Simulation summary

[HSE06 hybrid DFT] CuAgCoBr4 (I-4), +3% uniaxial strain along [110]: wavenumber of the lowest-lying optical phonon at the Brillouin zone centre (negative if imaginary) = 36.05 cm^-1
[PET-OMAD-S (machine-learned potential)] NbIr5Al4 (P4/mmm): wavenumber of the lowest-lying optical phonon at the Brillouin zone centre (negative if imaginary) = 59.30 cm^-1
[r2SCAN meta-GGA] ordered Hg0.25Cd0.75S0.25Te0.75 (Amm2): wavenumber of the lowest-lying optical phonon at the Brillouin zone centre (negative if imaginary) = 13.86 cm^-1
[MACE-MPA-0+D3(BJ) (machine-learned potential)] Cd3Zn4Se7 (R3m), -1% biaxial strain in the (0001) plane: wavenumber of the lowest-lying optical phonon at the Brillouin zone centre (negative if imaginary) = 16.61 cm^-1